First-principles data

With PBEsol, we obtain for Mn2PdAl3 in P4/mmm (spins alternating (100) planes) a density of electronic states g(E) within roughly 0.4 eV on either side of the Fermi level of 0.607 states/eV per atom and a highest spin moment of any atom of 1.871 μ_B.
With r²SCAN, we obtain for K2PtC2 in P-3m1 a Bader volume averaged over K sites of 22.9 Å3, a Bader volume averaged over Pt sites of 37.5 Å3 and a Bader volume averaged over C sites of 17.2 Å3.
With HSE06, we obtain for Ag2InAsS4 in P1, triclinic an optical dielectric constant of 8.28, a refractive index of 2.88, an optical anisotropy Δn of 0.162, a below-gap reflectance of 0.234 and an α_el of 28.4 Å³ per formula unit.
Calculations on CePa4N5 in R-3m with r²SCAN yield a calculated SOC-corrected band gap of 0.00 eV.